gamma-GeSe (P63mc), at 300 K
functional: r2SCAN+rVV10
frequency ω at which the normalized cumulative κL of 100 nm grains reaches 50%: 63 cm-1
frequency ω at which the normalized cumulative κL of 100 nm grains reaches 90%: 110 cm-1

beta-AgVO₃ (Cm, No. 8), at 300 K
functional: DFT-r2SCAN
frequency ω at which the normalized cumulative κL of 100 nm grains reaches 50%: 195 cm-1
frequency ω at which the normalized cumulative κL of 100 nm grains reaches 90%: 627 cm-1

ZnMnS₂ (P3m1, No. 156), at 300 K
functional: DFT-r2SCAN
frequency ω at which the normalized cumulative κL of 100 nm grains reaches 50%: 67 cm-1
frequency ω at which the normalized cumulative κL of 100 nm grains reaches 90%: 133 cm-1

RbKNa₂S₂ (P4mm, No. 99), at 300 K
functional: r2SCAN+rVV10
frequency ω at which the normalized cumulative κL of 100 nm grains reaches 50%: 56 cm-1
frequency ω at which the normalized cumulative κL of 100 nm grains reaches 90%: 178 cm-1